1. ordered CaIrIn0.5Al1.5 (Cm, #8): r2SCAN indium electric field gradient (Vzz) 9.56 ×10²¹ V/m², EFG asymmetry (In) 0.36, size of the In NMR quadrupolar coupling CQ 178 MHz, max. NQR freq. (In) 29.4 MHz
2. IrGa on SiGe(110): r2SCAN energy per unit interface area 0.30 J m⁻²
3. dicalcium stannide (Fm-3m, #225), lattice parameters set to Ca2Ge values: PBEsol frequency of the lowest Γ-point optical mode (negative values denote imaginary frequencies) 181.3 cm^-1
4. ZnMnGa4Se8 (C2): r2SCAN+rVV10 and PBEsol+U optical permittivity ε_opt 7.60, ε0 − ε∞ 2.88, refractive index (RI) 2.76, birefringence 0.041, normal-incidence reflectance below the band gap 0.219, αe 55.5 Å³ per formula unit
5. Cu2CoGeO5 (C2/m, #12): r2SCAN heat of formation -1.16 eV atom⁻¹
6. Rb3NaCr2Cl9 (P-3m1, #164): r2SCAN+U+rVV10 shifted to the HSE06 gap calculated offset of the absorption onset above the band gap 0.01 eV, direct absorption edge (α = 10 μm⁻¹) 0.67 eV, linear absorption coefficient (direct transitions, 589 nm) 1.9 per μm, ideal solar cell efficiency η (thickness L = 0.5 μm, direct absorption) 13.3 %
7. Nb3AlC2 (P6_3/mmc, #194): r2SCAN bulk modulus 213 GPa
8. Fr2AgSbBr6 (Fm-3m): r2SCAN+rVV10 E_hull 0.0 meV per atom, density 5.51 g cm⁻³, spin-orbit-corrected formation energy per atom -1.220 eV atom⁻¹
9. K2MgHfSe4 (P2/m): r2SCAN+rVV10 E_hull 10 meV per atom, energy of cohesion 4.20 eV atom⁻¹, density 4.84 g cm⁻³, spin-orbit-corrected formation energy per atom -1.550 eV atom⁻¹
10. Cu (111) [Fm-3m]/CrO2 (101) [P4_2/mnm] interface: r2SCAN+rVV10 separation work 2.12 J m⁻², minimum atom–atom distance between film and substrate 1.95 Å, work function difference (Cu minus CrO2) -1.20 eV
11. ordered In0.5GaAl0.5NP (Pm, #6): r2SCAN+rVV10+SOC Ga3AlN2P2–In3AlN2P2 mixing energy (Amm2 endmembers as reference) 14.36 meV per atom
12. Ga2Al4O9 (C2/m, #12), temperature: 300: Boltzmann equation in the hybrid HSE06 average κL at room temperature (HSE06, BTE) 19.61 W/m·K, HSE06 lattice thermal conductivity along the least conductive direction at room temperature 17.07 W/m·K, max/min LTC anisotropy at room temperature (DFT-HSE06 + BTE) 1.25, mean ratio of phonon linewidth to phonon frequency at room temperature from the Boltzmann equation with HSE06 force constants 0.89 %, coherence (tunnelling) conductivity normalised to total κL at room temperature (HSE06 + BTE) 3.71 %
13. MnNi2PdN (P4/mmm): r2SCAN lightness in the CIE L*a*b* color space 75, CIE 1976 a* coordinate 2, CIELAB b* 4, C* (CIELAB color) 5
14. LiCuPuSe3 (Cmcm, #63): r2SCAN selenium 4p band centre (filled states only, valence band top at zero) -2.55 eV
15. IrRh on amorphous HfO2: r2SCAN with HSE06 band edges (remark: a learned potential made the glass; doubtful) Schottky barrier height for holes 3.05 eV
16. TiNbAl2Ge2 (Amm2): r2SCAN heat of formation -0.40 eV atom⁻¹